Calculated properties

Formula  Symmetry  Method  Result
Pd4Cu3Ga2  P-3m1  r2SCAN  palladium 4d density of states at the Fermi energy per eV per palladium atom 0.13; copper 3d density of states at the Fermi energy per eV per copper atom 0.080; gallium 4s density of states at the Fermi energy per eV per gallium atom 0.044; gallium 4p density of states at the Fermi energy per eV per gallium atom 0.28
ZrCuPdAl  F-43m  PBEsol  room-temperature resistivity 46.8 μΩ·cm